Calculated properties

Formula & Symmetry & Method & Curie Weiss temperature [K] \\
\hline
ZrTi2In4 & I4/mmm & DFT-r2SCAN & 137 \\
CoGaAlO4 & P4_122 & r2SCAN+U & -52 \\